DFT results

a-As$_{14}$Ge$_{12}$Si$_{26}$Te$_{48}$
functional: r2SCAN+rVV10
remark: a learned potential made the glass
vibrational specific heat (harmonic, T = 100 K): 0.186 J g⁻¹ K⁻¹
vibrational specific heat (harmonic, T = 150 K): 0.223 J g⁻¹ K⁻¹
vibrational specific heat (harmonic, T = 200 K): 0.243 J g⁻¹ K⁻¹
vibrational specific heat (harmonic, T = 250 K): 0.256 J g⁻¹ K⁻¹
vibrational specific heat (harmonic, T = 300 K): 0.264 J g⁻¹ K⁻¹
vibrational specific heat (harmonic, T = 400 K): 0.272 J g⁻¹ K⁻¹

monoclinic Cd$_{2}$ScTaO$_{6}$ (P2$_{1}$/c, No. 14)
functional: r2SCAN+SOC
spin-orbit-induced spin splitting in the valence band: 0.00 meV
spin-splitting parameter α of the valence band: 0.00 eV Å
spin splitting of the conduction band: 0.00 meV
conduction band spin splitting parameter α$_{c}$: 0.00 eV Å

Tutton salt Tl$_{2}$Mn(SO$_{4}$)$_{2}$·6H$_{2}$O
functional: r2SCAN+U+rVV10
average on-site force constant of Tl: 32 N/m
average on-site force constant of Mn: 162 N/m
average on-site force constant of H: 254 N/m
average on-site force constant of S: 1191 N/m
average on-site force constant of O: 429 N/m

rhombohedral MnCrTi(PO$_{4}$)$_{3}$ (R3c, No. 161), 300 K
functional: r2SCAN+U
median mean free path (MFP) of heat-conducting phonons: 34 nm
κ-weighted median phonon speed: 3.8 km s⁻¹
median lifetime of the phonons responsible for heat conduction: 6.8 ps

monoclinic Sr$_{4}$Cu$_{2}$Al$_{3}$ (C2/m, No. 12)
functional: DFT (r2SCAN)
width of the photon-energy range with hyperbolic dispersion: 0.00 eV
average imaginary part of the interband relative permittivity (800–2500 nm): 32

rhombohedral LaScB$_{2}$O$_{6}$ (R-3, No. 148), Ba$_{\mathrm{La}}$ center, 1 out of 4
functional: DFT (r2SCAN)
energy of substitution: 4.3 eV

monoclinic Ag$_{5}$BiSeS$_{3}$ (P2$_{1}$, No. 4)
functional: r2SCAN+rVV10
ρ: 7.25 g/cm³
energy relative to the most stable decomposition products: 1 meV/atom
cohesive energy per atom: 3.23 eV/atom

CuNiSe3 (C2/m)
functional: DFT (r2SCAN)
ΔH$_{f}$: -0.2 eV/atom

orthorhombic BaAl$_{4}$O$_{7}$ (Pmn2$_{1}$, No. 31), 300 K
functional: DFT (r2SCAN)
κ$_{ph}$: 2.5 W/(m K)
isotopically pure lattice thermal conductivity: 2.6 W/(m K)
κ$_{lat}$ (grain size 100 nm): 2.4 W/(m K)
thermal diffusivity α (lattice only): 1.2 mm²/s
isochoric heat capacity Cv: 2.07 MJ/(m³ K)
heat-capacity-weighted anharmonic phonon linewidth as a percentage of frequency: 2.3

ScCu$_{2}$Ga/BAs(110) interface
functional: r2SCAN with HSE06 band edges
remark: this method failed its lab check
n-SBH: 1.54 eV
p-SBH: 0.22 eV

monolayer InSe on an Ag(100) electrode
functional: r2SCAN+rVV10
unrelaxed work of separation W$_{sep}$: 0.590 J/m2
interlayer distance: 2.624 angstrom
work function Φ of the contact: 4.307 eV
change in vacuum level upon adsorption of the 2D material: -0.073 eV

KSmS$_{2}$(10-11) on Si(100), fit 4
functional: r2SCAN+rVV10
work per unit area to separate the interface into two free surfaces: 1.09 J/m2
minimum interfacial distance: 2.21 angstrom
interfacial dipole: -2.11 eV

orthorhombic BiF$_{3}$ (Imm2, No. 44)
functional: r2SCAN+rVV10 shifted to the HSE06 gap
static index of refraction (electronic only): 1.80
electronic dielectric constant: 3.24
589 nm refractive index: 1.83
double refraction at long wavelengths: 0.068
589 nm birefringence: 0.070
Abbe number: 43
measured: BiF3 (cubic, Fm-3m): refractive index = 1.74 (at 589 nm)

rhombohedral Na$_{6}$TiBr$_{8}$ (R-3m, No. 166)
functional: r2SCAN+U+rVV10
shortest Ti–Br bond length: 2.75 angstrom
shortest Na–Br bond length: 2.93 angstrom

L12 MnPd$_{3}$ (Pm-3m, No. 221)
functional: DFT (r2SCAN)
ΔH$_{f}$: -0.4 eV/atom

orthorhombic YMoC$_{2}$ (Pnma, No. 62)
functional: DFT (r2SCAN)
11 component of the elastic stiffness tensor in Voigt notation: 361 GPa
12 component of the elastic stiffness tensor in Voigt notation: 138 GPa
13 component of the elastic stiffness tensor in Voigt notation: 133 GPa
22 component of the elastic stiffness tensor in Voigt notation: 295 GPa
23 component of the elastic stiffness tensor in Voigt notation: 148 GPa
33 component of the elastic stiffness tensor in Voigt notation: 355 GPa

triclinic Ni$_{5}$Ir$_{6}$ (P-1, No. 2)
functional: DFT (r2SCAN)
particle elongation (Gibbs–Wulff construction): 1.033
degree of flatness of the equilibrium particle shape: 1.03
average surface energy of the equilibrium crystal shape: 2.42 J/m2
E$_{f}$ of a 5 nm nanoparticle: 0.258 eV/atom
ECS sphericity: 0.92

monoclinic K$_{2}$B$_{2}$S$_{7}$ (C2/c, No. 15)
functional: DFT (r2SCAN)
44 component of the elastic stiffness tensor in Voigt notation: 9.9 GPa
55 component of the elastic stiffness tensor in Voigt notation: 23.2 GPa
66 component of the elastic stiffness tensor in Voigt notation: 5.2 GPa
15 component of the elastic stiffness tensor in Voigt notation: 17.1 GPa
25 component of the elastic stiffness tensor in Voigt notation: 1.1 GPa
35 component of the elastic stiffness tensor in Voigt notation: 13.2 GPa

hexagonal Na$_{2}$OsO$_{4}$ (P-62m, No. 189), conduction electrons
functional: r2SCAN+SOC
remark: The undoped crystal's own electrons and holes change the coefficient by 10 μV/K or more up to 10¹⁸ per cm³ at 300 K, up to 10²⁰ at 600 K and up to 10²¹ at 900 K, and the second set's often at heavier doping and lower temperature too. Those values, of which some even have their sign reversed, hang on the gap, and on giving electrons and holes the same relaxation time. r2SCAN usually makes a gap too narrow. HSE06 gives these bands a gap of 1.79 eV; The electrons are so heavy that they may hop rather than move in bands, which the calculation assumes
highest power factor normalised by the relaxation time at 300 K: 4.4 ×10¹⁰ W/(m K² s)
highest power factor normalised by the relaxation time at 600 K: 7.5 ×10¹⁰ W/(m K² s)
highest power factor normalised by the relaxation time at 900 K: 3.3 ×10¹⁰ W/(m K² s)

orthorhombic Sr$_{4}$PdPt$_{3}$ (Pmm2, No. 25)
functional: DFT (r2SCAN)
fraction of incident sunlight absorbed by an opaque specimen: 54 %
luminous transmittance T$_{lum}$ for a 10 nm thin film: 36 %
width of the photon-energy range with hyperbolic dispersion: 0.00 eV
average imaginary part of the interband relative permittivity (800–2500 nm): 22

monoclinic LaV$_{3}$O$_{6}$ (C2/m, No. 12)
functional: r2SCAN+U
volume per atom: 13 Å³/atom

monoclinic Mn$_{3}$Cr$_{3}$O$_{8}$ (C2/m, No. 12)
functional: r2SCAN+U
shear modulus: 61.0 GPa
elastic modulus (E): 164 GPa
Poisson's ratio (μ): 0.35
ρ: 4.90 g/cm³
bulk modulus: 180 GPa
A$_{U}$: 0.65

orthorhombic CaMo$_{2}$O$_{4}$ (Cmcm, No. 63)
functional: r2SCAN+U
44 component of the elastic stiffness tensor in Voigt notation: 80.0 GPa
55 component of the elastic stiffness tensor in Voigt notation: 52.2 GPa
66 component of the elastic stiffness tensor in Voigt notation: 116 GPa

antiperovskite La$_{3}$InN
functional: optB88-vdW
mean density of states in a window of roughly ±0.4 eV centred on E$_{F}$: 0.595 states/eV per atom

monoclinic In$_{2}$Se$_{5}$ (Cc, No. 9), -3% [100] uniaxial strain
functional: r2SCAN+D3(BJ)
direction-averaged hole mass m$_{h}$ (harmonic mean): 1.128 m_0
E$_{strained}$ − E$_{unstrained}$: 4.222 meV/atom
uniaxial stress (+ tensile, − compressive): -1.627 GPa

orthorhombic Te$_{2}$SO$_{7}$ (Pmn2$_{1}$, No. 31), hole carriers
functional: r2SCAN+SOC
300 K Seebeck coefficient when doped to 1e+18 carriers per cubic centimeter: 643 μV K⁻¹
300 K Seebeck coefficient when doped to 1e+19 carriers per cubic centimeter: 446 μV K⁻¹
300 K Seebeck coefficient when doped to 1e+20 carriers per cubic centimeter: 256 μV K⁻¹
300 K Seebeck coefficient when doped to 1e+21 carriers per cubic centimeter: 93 μV K⁻¹

La₄SnSbS₂ (P2/m, #10)
functional: r2SCAN+rVV10
Drude plasma frequency: 2.98 eV
√⟨v_F²⟩: 5.61 ×10⁵ m/s
resistivity–mean free path product (ρλ): 31.2 ×10⁻¹⁶ Ω m²
plasma frequency along the direction where it is lowest: 2.96 eV
maximum plasma frequency: 3.00 eV
resistivity scaling figure of merit ρλ for the best axis: 30.3 ×10⁻¹⁶ Ω m²

orthorhombic La$_{2}$AgSi (Amm2, No. 38)
functional: DFT (r2SCAN)
Drude plasma frequency: 2.17 eV
√⟨v_F²⟩: 2.87 ×10⁵ m/s
resistivity–mean free path product (ρλ): 34.4 ×10⁻¹⁶ Ω m²
plasma frequency along the direction where it is lowest: 1.83 eV
maximum plasma frequency: 2.36 eV
resistivity scaling figure of merit ρλ for the best axis: 28.8 ×10⁻¹⁶ Ω m²

Rb2TeO2F4 (I4/m), -1.6% uniaxial strain along [001]
functional: HSE12
calculated E$_{g}$: 5.8 eV

cubic Ag$_{3}$GeO$_{4}$ (P-43n, No. 218)
functional: DFT (r2SCAN)
O NQR frequency ν$_{NQR}$ (highest line): 0.994 MHz

Rb2MgCdF6 (Fm-3m)
functional: SevenNet-l3i5+D3(BJ) (machine-learned potential)
longitudinal wave velocity of the polycrystalline aggregate: 4.919 km s⁻¹
isotropic aggregate V$_{S}$: 2.695 km s⁻¹
Debye temperature (elastic): 358.5 K

cubic Mo$_{3}$Ni (Pm-3n, No. 223)
functional: hybrid DFT (HSE06)
mean density of states in a window of roughly ±0.4 eV centred on E$_{F}$: 0.785 states/eV per atom
maximum zone-centre vibrational frequency of the computational cell: 250.2 cm-1